Formula	Space group	System	Theory	Remark	Result
HgCdOSe	Pca2_1	electron transport	HSE06 + SOC	-	peak relaxation-time-normalized power factor at 300 K 0.79 ×10¹⁰ W/(m K² s); peak relaxation-time-normalized power factor at 600 K 2.3 ×10¹⁰ W/(m K² s); peak relaxation-time-normalized power factor at 900 K 4.5 ×10¹⁰ W/(m K² s)
Cs2ThI2Br4	I4/mmm	-	r2SCAN + SOC	-	valence-band spin splitting 0.00 meV; linear spin-splitting coefficient for holes 0.00 eV Å; spin splitting Δ_CB 0.00 meV; conduction-band spin-splitting coefficient α 0.00 eV Å
Bi3S3O2	I4/mmm	ε_biax = +0.8% in the (001) plane	r2SCAN+D3(BJ)	without LO-TO splitting	highest Γ-point phonon frequency 528 cm^-1
Hf3RuAl3Ge2	P-62m	-	DFT-r2SCAN	-	site-projected magnetic moment of Hf 0.05 Bohr magnetons
LuScTa2O8	C2	-	HSE06+BSE	doubtful	E_B of the lowest-lying direct exciton 0.603 eV; refractive index n at 589 nm with electron-hole interaction 2.245
LiPb2GaBr6	R3	-	r2SCAN+rVV10	-	hole effective mass in the ab plane 4.0 m_e; m*_h,∥c 1.5 m_e
Mg14SnSb	P-6m2	-	DFT-r2SCAN	-	DOS at E_F with SOC 0.38 per eV per atom
Hf3Ga2Sb	Pbcm	(110) surface, ending in Sb over Hf	DFT-r2SCAN	-	surface energy 1.66 J/m^2
C6H8N2O2	P-1	-	r2SCAN+rVV10	-	distance to the convex hull 115 meV/atom; E_coh 4.83 eV/atom; D_calc 1.56 g/cm^3
AgMnSnTe3	P21/m	119Sn Mössbauer spectrum	r2SCAN+rVV10	-	Sn isomer shift relative to CaSnO3 or SnO2 3.39 mm/s; Mössbauer quadrupole splitting of tin -0.39 mm/s; V_zz at the Sn nucleus 4.68 ×10²¹ V/m²; Sn-site field-gradient asymmetry parameter 0.22
Cu2PtGa	P4/mmm	-	DFT-r2SCAN	metallic, and in good metals electrons carry most of the heat	Pugh's ductility index (B/G) 3.54; compressional wave velocity 4.46 km s⁻¹; transverse acoustic velocity 2.02 km s⁻¹; average acoustic velocity 2.28 km s⁻¹; θ_Debye 288 K; glass limit of κ_lat 0.85 W/m-K
Ni5Rh6Cu	Immm	-	DFT-r2SCAN	-	atomic volume 12.5 Å^3/atom
Na4Fe2O5	P21/c	-	r2SCAN + SOC	-	magnetocrystalline anisotropy energy 0.035 meV per magnetic atom
TiNi15Zn4	P4/mmm	-	DFT-r2SCAN	-	Drude plasma energy ħΩ_p 3.65 eV; r.m.s. Fermi speed 3.05 ×10⁵ m/s; ρ_0λ product 13.4 ×10⁻¹⁶ Ω m²; minimum unscreened plasma frequency 2.49 eV; plasma frequency along the direction where it is highest 4.11 eV; resistivity–mean free path product along the best axis 10.4 ×10⁻¹⁶ Ω m²
KPbPaS4	Imma	-	r2SCAN+rVV10 shifted to the HSE06 gap	-	long-wavelength index of refraction 2.35; high-frequency relative permittivity 5.50; real part of the complex refractive index at 589 nm 2.52; double refraction at long wavelengths 0.165; birefringence at 589 nm 0.209; lowest photon energy with direct absorption coefficient α_dir ≥ 1 μm⁻¹ 2.90 eV
InSiS3	P-31m	-	r2SCAN+rVV10	-	D_calc 3.64 g/cm^3; E_compound − E_competing phases -1 meV/atom; E_coh 4.06 eV/atom
RaCe2CoS5	I4/mcm	-	r2SCAN shifted to the HSE06 gap	-	refractive index at 589 nm (E ⊥ c) 2.59; c-axis refractive index at 589 nm 2.74
Hf2ZrSe5Te	Cm	-	r2SCAN+D3(BJ)	-	unit-cell parameter a 14.29 Å; b 3.801 Å; unit-cell parameter c 9.155 Å; D_calc 6.768 g/cm^3; average nearest-neighbor distance 2.684 Å; interaxial angle β in the conventional cell 106.7 deg
P4/mbm Ta3B2(100)/Fm-3m Li2Te(110) stack	-	-	r2SCAN+rVV10	-	shortest nearest-neighbor distance across the interface 2.27 Å; interface dipole Δ 0.802 eV
hafnium pyrovanadate (HfV2O7)	Pa-3	valence-band holes	r2SCAN + SOC	The holes are so heavy that they may hop rather than move in bands, which the calculation assumes	Seebeck coefficient (1e+18 cm⁻³ doping, 600 K) 810 μV K⁻¹; Seebeck coefficient (1e+19 cm⁻³ doping, 600 K) 612 μV K⁻¹; Seebeck coefficient (1e+20 cm⁻³ doping, 600 K) 413 μV K⁻¹; Seebeck coefficient (1e+21 cm⁻³ doping, 600 K) 211 μV K⁻¹
CuAu8Sn2	Immm	-	DFT-r2SCAN	-	Drude plasma energy ħΩ_p 5.92 eV; r.m.s. Fermi speed 9.15 ×10⁵ m/s; ρ_0λ product 13.7 ×10⁻¹⁶ Ω m²; minimum unscreened plasma frequency 4.87 eV; plasma frequency along the direction where it is highest 6.74 eV; resistivity–mean free path product along the best axis 11.0 ×10⁻¹⁶ Ω m²
Na2Sr2(SO4)3	I213	-	DFT-HSE06	-	high-frequency relative permittivity 2.28; lowest zone-centre optical mode frequency -47 cm^-1; top of the phonon spectrum at Γ with the LO–TO correction applied 1241 cm^-1
argyrodite Cu8SiS6	-	-	DD-RSH-CAM with spin-orbit coupling	-	calculated DD-RSH-CAM direct–fundamental gap difference E_g,dir − E_g 0.00 eV
B2 TiRu	Pm-3m	-	DFT-r2SCAN	-	superconducting Tc (mu* = 0.10) 0.00 K; superconducting Tc (mu* = 0.16) 0.00 K